AlRhO3 [R-3]
functional: DD-RSH-CAM with spin-orbit coupling
calculated minimum direct energy gap less the fundamental gap with the dielectric-dependent range-separated hybrid DD-RSH-CAM: 0.02 eV

SrSn2O5 [Pbam]
functional: DD-RSH-CAM with spin-orbit coupling
calculated minimum direct energy gap less the fundamental gap with the dielectric-dependent range-separated hybrid DD-RSH-CAM: 0.16 eV

Sn2TeI2 [R-3m]
functional: DD-RSH-CAM with spin-orbit coupling
calculated minimum direct energy gap less the fundamental gap with the dielectric-dependent range-separated hybrid DD-RSH-CAM: 0.00 eV

HgBeSe2 [I-42d]
functional: DD-RSH-CAM with spin-orbit coupling
calculated minimum direct energy gap less the fundamental gap with the dielectric-dependent range-separated hybrid DD-RSH-CAM: 0.00 eV

SrTa2Si4O14 [Cm]
functional: DD-RSH-CAM with spin-orbit coupling
calculated minimum direct energy gap less the fundamental gap with the dielectric-dependent range-separated hybrid DD-RSH-CAM: 0.03 eV